Simulation summary

AgZn3 [Pnma] was studied in r²SCAN, quasi-harmonic to first order, at constant pressure, with the electrons' part, if any, where its heat capacity at constant pressure at 300 K (r2SCAN) equals 102.8 J/(mol K). Within PBEsol+DMFT, NiGe2 [C2/m] (+1.5% uniaxial strain parallel to [100]) is found to have a Sommerfeld coefficient of 2.520 mJ/(mol K²).